DFT results

| Formula | Space group | Method | Electronic specific heat coefficient [mJ/(mol K²)] |
|---|---|---|---|
| Pd₂Sn₃ | P6₃/mmc, no. 194 | PBEsol+DMFT | 3.925 |
| HfTi₃C₂N₂ | R3̄m, no. 166 | PBEsol+DMFT | 6.664 |